{"compound": "CsKMg2F6", "space_group": "Fm-3m", "method": "PBE+D3", "volume of the unit cell [Å³]": 570.5, "number of formula units Z": 4}
{"compound": "HfMoN2", "space_group": "P-3m1", "method": "DFT-PBEsol", "volume of the unit cell (4 atoms) [Å³]": 42.81}
{"compound": "Co2O(SeO4)Cl", "space_group": "P21/m", "method": "r2SCAN+U", "volume of the unit cell (18 atoms) [Å³]": 259.6, "volume per atom [Å³]": 14.42}
{"compound": "Ni2In2O5", "space_group": "P-3m1", "method": "r2SCAN+U", "volume of the unit cell [Å³]": 106.2, "number of atoms in the cell": 9, "volume per atom [Å³]": 11.80}